First-principles data

crystal  symmetry  theory  theoretical band gap [eV]
SrAg2NpCl8  P-1  r2SCAN+U  1.38